Simulation summary

| Compound | Space group | Theory | Largest site-resolved magnetic moment [μB] | Volume magnetization μ_0M [T] | Absolute value of the spin polarization at E_F [%] | Energy change from FM to the most stable non-FM ordering [meV per magnetic atom] |
|---|---|---|---|---|---|---|
| MnAg₂Se₃S | P3m1, No. 156 | r2SCAN+rVV10 | 4.17 | 0.00 | 0.00 | -14 |